DFT results

According to BEEF-vdW, In5P3Sb2 (space group I-4m2) has a cell volume (20 atoms) of 613.9 Å³.